First-principles data

covellite CuS; r²SCAN; density: 4.74 g/cm³; energy above competing phases: 8 meV/atom; cohesive energy: 3.70 eV/atom; states at Fermi level: 0.28 per eV per atom [experimental value: density = 4.7 g/cm³ (covellite, specific gravity of mineral), cohesive energy = 668 kJ/mol (heats of formation)]
orthorhombic Ti2Si [Cmcm]; r²SCAN; density: 4.470 g/cm³; mean distance to the nearest neighbour: 2.673 Å; lattice constant a: 3.385 Å; lattice constant b: 13.27 Å; lattice constant c: 4.096 Å; mean distance from the Si site to its 12 nearest neighbours: 2.841 Å
hexagonal Ni2HfSb [P6_3/mmc]; PBEsol; density: 11.32 g/cm³; energy above competing phases: 11 meV/atom; states at Fermi level: 0.69 per eV per atom
Sc3Zr3FeBi2 [P-62m]; r²SCAN; density: 7.04 g/cm³
Lu2Sc3O7 [C2/m]; r²SCAN; density: 7.17 g/cm³; energy above competing phases: 31 meV/atom; cohesive energy: 7.11 eV/atom; states at Fermi level: 0.10 per eV per atom
Ca2BiSbO6 [R-3]; HSE06; density: 5.996 g/cm³; mean distance to the nearest neighbour: 2.093 Å; lattice constant a: 5.860 Å; lattice constant c: 14.16 Å; mean distance from the Ca site to its 3 nearest neighbours: 2.314 Å
monoclinic Cu2SnTe3 [P2_1/m]; rev-vdW-DF2; density: 6.585 g/cm³; mean distance to the nearest neighbour: 2.691 Å; lattice constant a: 7.391 Å; lattice constant b: 4.124 Å; lattice constant c: 10.55 Å; β of the conventional cell: 99.77 ° [experimental value: Cu2SnTe3 (tetragonal): density = 6.21 g/cm³]
monoclinic Sn2Bi2Te4S [Cm]; r²SCAN; density: 6.471 g/cm³; mean distance to the nearest neighbour: 2.893 Å; lattice constant a: 14.06 Å; lattice constant b: 6.202 Å; lattice constant c: 9.945 Å; β of the conventional cell: 134.9 °
hexagonal LaPd5 [P6/mmm]; r²SCAN; density: 10.08 g/cm³; energy above competing phases: -36 meV/atom; cohesive energy: 4.67 eV/atom; states at Fermi level: 0.99 per eV per atom
DyCuSi [P63/mmc]; r²SCAN; density: 7.64 g/cm³; energy above competing phases: -67 meV/atom; states at Fermi level: 0.37 per eV per atom
Mg2ZnCdSSe3 [Cm], 2 + 2 superlattice; HSE06; density: 4.080 g/cm³; mean distance to the nearest neighbour: 2.486 Å; lattice constant a: 15.29 Å; lattice constant b: 4.146 Å; lattice constant c: 14.42 Å; β of the conventional cell: 118.1 °
MnFeB3 [Cmcm]; r²SCAN; density: 6.04 g/cm³; energy above competing phases: 29 meV/atom; cohesive energy: 5.57 eV/atom; states at Fermi level: 0.25 per eV per atom
orthorhombic CaY2O4 [Pnma]; r²SCAN; density: 4.85 g/cm³; energy above competing phases: 61 meV/atom; cohesive energy: 6.71 eV/atom
monoclinic BaTi5Al3 [P2_1/m]; r²SCAN; density: 3.90 g/cm³; energy above competing phases: 157 meV/atom; cohesive energy: 4.20 eV/atom; states at Fermi level: 0.70 per eV per atom
orthorhombic LaIn2 [Imma]; r²SCAN; density: 7.167 g/cm³; mean distance to the nearest neighbour: 3.097 Å; lattice constant a: 4.782 Å; lattice constant b: 7.734 Å; lattice constant c: 9.236 Å; mean distance from the La site to its 16 nearest neighbours: 3.709 Å
triclinic NbWS5 [P1]; r2SCAN+rVV10; density: 5.31 g/cm³; energy above competing phases: 36 meV/atom; cohesive energy: 5.28 eV/atom
orthorhombic NaYIrO4 [Amm2]; r²SCAN; density: 7.53 g/cm³; energy above competing phases: 42 meV/atom; cohesive energy: 5.53 eV/atom; states at Fermi level: 0.19 per eV per atom
tetragonal Ba2PdCu3Sb4 [P-4m2]; r²SCAN; density: 7.36 g/cm³
orthorhombic Ti4NbW3Cu4 [Amm2]; r²SCAN; density: 10.20 g/cm³; mean distance to the nearest neighbour: 2.642 Å
rhombohedral Na2ScInCl6 [R3], R3-ordered, unlike-pair fraction 50%; PBEsol; density: 2.724 g/cm³; mean distance to the nearest neighbour: 2.599 Å; lattice constant a: 7.028 Å; lattice constant c: 35.78 Å
trigonal BiSe [P-3m1]; r2SCAN+D4; density: 7.94 g/cm³; energy above competing phases: 63 meV/atom; states at Fermi level: 0.31 per eV per atom [experimental value: BiSe (nevskite, P-3m1): density = 8.31 g/cm³ (from X-ray cell)]
InAlO3 [Pna21]; r²SCAN; density: 5.57 g/cm³; energy above competing phases: 80 meV/atom; cohesive energy: 5.39 eV/atom
HfPdGe [F-43m]; r²SCAN; density: 10.46 g/cm³; energy above competing phases: 82 meV/atom; cohesive energy: 5.56 eV/atom
Ta3Nb5Pb [Imm2]; r²SCAN; density: 11.95 g/cm³; mean distance to the nearest neighbour: 2.835 Å; mean distance from Nb to its 14 nearest neighbours: 3.088 Å; mean distance from Ta to its 14 nearest neighbours: 3.093 Å
Dy5Pb3N [P63/mcm]; r2SCAN+rVV10; density: 10.83 g/cm³; energy above competing phases: 1 meV/atom; states at Fermi level: 0.23 per eV per atom
tetragonal MnIrPt [P4mm]; r²SCAN; density: 17.11 g/cm³; energy above competing phases: 102 meV/atom; cohesive energy: 5.75 eV/atom; states at Fermi level: 0.75 per eV per atom
orthorhombic CdZn3S2Se2 [Amm2]; r²SCAN; density: 4.891 g/cm³; mean distance to the nearest neighbour: 2.406 Å; lattice constant a: 3.970 Å; lattice constant b: 8.021 Å; lattice constant c: 11.31 Å; mean distance from the Cd site to its 4 nearest neighbours: 2.551 Å
monoclinic Ba2GeAsP [P2_1/m]; r2SCAN+rVV10; density: 4.92 g/cm³
monoclinic ZnSnP4O12 [C2/c]; r²SCAN; density: 3.38 g/cm³; energy above competing phases: 82 meV/atom; cohesive energy: 5.01 eV/atom
monoclinic Sr2Si3 [P2_1/m]; r²SCAN; density: 3.44 g/cm³; energy above competing phases: 11 meV/atom; cohesive energy: 3.98 eV/atom; states at Fermi level: 0.30 per eV per atom [experimental value: Sr2Si3 (phase not stated): density = 3.197 g/cm³ (X-ray)]
amorphous Fe0.47Ni0.39Ta0.14 alloy; r²SCAN (remark: a learned potential made the glass); density: 10.062 g/cm³; mean coordination: 12.49; mean bond length: 2.598 Å; formation energy: 0.035 eV/atom
orthorhombic TiZn3Ga3 [Cmmm]; r²SCAN; density: 7.11 g/cm³; energy above competing phases: 83 meV/atom; cohesive energy: 2.67 eV/atom; states at Fermi level: 0.43 per eV per atom